Calculations on La3Ni (Cmcm) with DFT (r2SCAN) yield an electronic DOS at the Fermi energy of 1.28 per eV per atom.
Calculations on C20H40N4P2 (P-1, triclinic) with r2SCAN+rVV10 yield a mean atomic volume of 8 Å³/atom.
Calculations on V substituting for Si in NiSi2 (Fm-3m) (2.5% V) with DFT (r2SCAN) yield a density of electronic states g(E) within roughly 0.4 eV on either side of the Fermi level of 0.277 states/eV per atom, a spin polarisation near the Fermi level of 12.56 %, a total magnetic moment per cell of 2.807 μ_B and a maximum local spin moment of 1.946 μ_B.
With PBEsol+D3(BJ), we obtain for a two-dimensional (2D) nanosheet of As2SSe2 (R-3m, rhombohedral) (2L) a surface EA of 4.5 eV.